We ran the Bethe-Salpeter equation for an X-ray absorption spectrum (on r2SCAN's bands) on Cd$_2$Na$_2$TeO$_6$ in C2/m, monoclinic (remark: at one of O's 2 sites) and found that its cross-section at the first peak of the O K edge by the Bethe-Salpeter equation is 1.27 Mb.